Simulation summary

MgAg2SiSe3S (space group Cm), n-type conduction | r²SCAN + spin-orbit coupling | thermoelectric power at 300 K and a carrier density of 1e+18 cm⁻³: -284 μV K⁻¹ | thermoelectric power at 300 K and a carrier density of 1e+19 cm⁻³: -115 μV K⁻¹ | thermoelectric power at 300 K and a carrier density of 1e+20 cm⁻³: -31 μV K⁻¹